First-principles data

[r2SCAN+rVV10] RbRh2Sb2 (I4/mmm): volume of the conventional unit cell (10 atoms) = 258.2 Å³
[PBE+D3] CsBa₂PI₂ (P6̄m2, #187): volume of the conventional unit cell (6 atoms) = 269.4 Å³